Simulation summary

* HfZrTiVTe₈ (space group Cm): rev-vdW-DF2 (remark: another spin order may be lower) net magnetic moment 1.35 μB/formula unit
* CaBi₂MgCdI₂Br₁₀ (space group C2): r2SCAN net moment 0.00 μB per formula unit
* ilmenite-type MnGeO3 (space group R-3): rev-vdW-DF2+U magnetic moment 0.00 μB per formula unit
* La3Ti2N5Cl2 (space group I4/mmm): r2SCAN net moment 0.00 μB per formula unit